Computed values

Task: estimate the the study of adsorption in HSE06+D4 (starting from r²SCAN's structures) result for the (100) facet of rocksalt ZrN in Fm-3m, No. 225.
Answer: adsorption energy of H by HSE06+D4 -0.31 eV